Calculated properties

Q: What does PBEsol+DMFT at 600 K give for monoclinic Fe₂O(SO₄)₂ (C2/m)?
A: The relative spectral weight of the magnetic ions at the poorer edge of that gap is 43 %.

Task: estimate the PBEsol+DMFT at 600 K result for monoclinic RbMnF₄·H₂O (C2/c).
Answer: relative spectral weight of the magnetic ions at the poorer edge of that gap 73 %